Calculated properties

r2SCAN+rVV10 predicts that Rb3TeSe [P-6, hexagonal] has a nearest neighbours (Se–Se) of 2.41 Å, a nearest neighbours (Rb–Se) of 3.40 Å and a nearest neighbours (Rb–Te) of 3.66 Å.

r2SCAN+U gives the (001) surface of Li2NiO2 [Cmc2_1, orthorhombic] (remark: may be polar) a surface energy of 0.68 J/m².

r2SCAN gives Zn7P10 [Fdd2, orthorhombic] (at a temperature of 300 K) a frequency below which heat is carried in 100 nm grains (50%) of 38 cm-1 and a frequency below which heat is carried in 100 nm grains (90%) of 158 cm-1.

r2SCAN+U gives Rb3V2Cl2F5 [I4/mmm, tetragonal] an energy above hull of 28 meV/atom and a density of 3.88 g/cm³.

r2SCAN predicts that a random alloy of Al0.633Ga0.367N [P63mc] has a formation energy of -1.27 eV per atom.

HSE06 predicts that K3EuGe2O7 [P6_3/mmc, hexagonal] has a calculated least direct gap of 3.78 eV.

r2SCAN predicts that PbMgTeO6 [P-31c, trigonal] has a field gradient Vzz (Te) of 1.71 ×10²¹ V/m², a field gradient's asymmetry (Te) of 0.00, a field gradient Vzz (O) of 13.2 ×10²¹ V/m², a field gradient's asymmetry (O) of 0.75, a quadrupole coupling size (O) of 8.16 MHz and a highest NQR line (O) of 2.25 MHz.

r2SCAN predicts that MgCrIr4Ga2 [P4/mmm, tetragonal] has a magnetic moment of 0.00 μB per atom.

HSE06 predicts that CuZrF6 [P-31c, trigonal] has a magnetic moment of 0.12 μB per atom.

r2SCAN predicts that YMgAgIn [F-43m] (remark: metallic, and in good metals electrons carry most of the heat) has a bulk over shear modulus of 2.49, a longitudinal sound speed of 4.02 km/s, a transverse sound speed of 2.06 km/s, a mean sound speed of 2.31 km/s, a Debye temperature of 243 K and a minimum lattice thermal conductivity of 0.57 W/(m K).

HSE06 predicts that the (10-10) surface of MgLaRu [P-62m, hexagonal] (12.5 Å thin film) has a work function of 2.77 eV.

r2SCAN+rVV10 gives P4/nmm BiOI(001) on Fd-3m Ge(100) a work of separation of 0.322 J/m², a shortest distance across of 3.15 Å and an interface dipole of -0.488 eV.